Simulation summary

KYMo₂O₈ (space group P422) / DFT-r2SCAN / net magnetic moment μ 0.00 μB per atom
Rb₃AgO₂ (space group Ibam) / DFT-r2SCAN / net magnetic moment μ 0.00 μB per atom
Ca₃LuPd₄ (space group Im3̄m) / DFT-r2SCAN / net magnetic moment μ 0.00 μB per atom
Na2SnSe3 (space group C2/m) / DFT-r2SCAN / net magnetic moment μ 0.00 μB per atom
KF3 (space group I4/mcm) / vdW-DF3-opt2 / net magnetic moment μ 0.00 μB per atom
BiIBr2 (space group Pnma) / r2SCAN+D3 / net magnetic moment μ 0.00 μB per atom
TaVO₅ (space group P4/nmm) / DFT-r2SCAN / net magnetic moment μ 0.00 μB per atom
BaPdF₄ (space group I4/mcm) / DFT-PBE / net magnetic moment μ 0.00 μB per atom
Ca₂CuZn₂Sb₃ (space group P3̄m1) / DFT-HSE06 / net magnetic moment μ 0.00 μB per atom
HgB₂O₄ (space group C2/c) / DFT-r2SCAN / net magnetic moment μ 0.00 μB per atom
Fe₃CrO₆ (space group R3) / r2SCAN+U / net magnetic moment μ 0.00 μB per atom
Ba₂PdH₆ (space group Cmce) / DFT-r2SCAN / net magnetic moment μ 0.00 μB per atom
Fe₂CoNi (space group P4/mmm) / DFT-PBEsol / net magnetic moment μ 1.82 μB per atom
Pt3Te2Se4 (space group C2/m) / optB86b-vdW / net magnetic moment μ 0.00 μB per atom
TlPbTe₂Cl₂ (space group P4mm) / r2SCAN+rVV10 / net magnetic moment μ 0.00 μB per atom
Rb₂ZnTe₂ (space group Pmmn) / r2SCAN+rVV10 / net magnetic moment μ 0.00 μB per atom
KGdPdO₃ (space group C2/m) / DFT-r2SCAN / net magnetic moment μ 0.00 μB per atom
TiCoP (space group Pnma) / DFT-r2SCAN / net magnetic moment μ 0.00 μB per atom
LiYAsH (space group P6̄m2) / DFT-r2SCAN / net magnetic moment μ 0.00 μB per atom
RbAc2AgPo4 (space group Cmcm) / r2SCAN+rVV10 / net magnetic moment μ 0.00 μB per atom
Li5Sc6Mg2Al5 (space group P4/mmm) / DFT-PBEsol / net magnetic moment μ 0.00 μB per atom
ZrNiCu₂Be₂ (space group Cmmm) / DFT-r2SCAN / net magnetic moment μ 0.07 μB per atom
Ta₅MoB₄ (space group Pmmm) / DFT-PBE / net magnetic moment μ 0.00 μB per atom
TmPtGa (space group Pnma) / DFT-r2SCAN (remark: 4f moments left out) / net magnetic moment μ 0.00 μB per atom
VSnTe₄ (space group P3̄m1) / r2SCAN+rVV10 / net magnetic moment μ 0.27 μB per atom
Li3TaS4 (space group Pmn21) / r2SCAN+rVV10 / net magnetic moment μ 0.00 μB per atom
TiFe (space group Pm-3m), on the lattice of TiRu / DFT-PBEsol / net magnetic moment μ 0.00 μB per atom
Rb₂LiCrF₆ (space group Fm3̄m) / r2SCAN+U (remark: the magnetic order is undecided) / net magnetic moment μ 0.30 μB per atom
Ba₂YBiO₆ (space group R3̄) / DFT-r2SCAN / net magnetic moment μ 0.00 μB per atom
NbSb₂ (space group C2/m) / r2SCAN+rVV10 / net magnetic moment μ 0.00 μB per atom
LuRu2 (space group Fd-3m) / DFT-r2SCAN (remark: the magnetic order is undecided) / net magnetic moment μ 0.12 μB per atom
TlNi₂S₂ (space group I4/mmm) / DFT-r2SCAN / net magnetic moment μ 0.00 μB per atom